La6MgSn2S14 in P3 was studied in r²SCAN, where its ab-plane effective electron mass equals 6.2 mₑ and its electron effective mass m<sub>e</sub>* along the c direction equals 0.95 mₑ.
HfRh6Ga5 in Cmmm was studied in r²SCAN, where its imaginary part of the interband dielectric function at 0.5 eV equals 34, its imaginary part of the interband dielectric function at 0.75 eV equals 25, its imaginary part of the interband dielectric function at 1 eV equals 26, its imaginary part of the interband dielectric function at 1.25 eV equals 22, its imaginary part of the interband dielectric function at 1.5 eV equals 19 and its imaginary part of the interband dielectric function at 2 eV equals 15.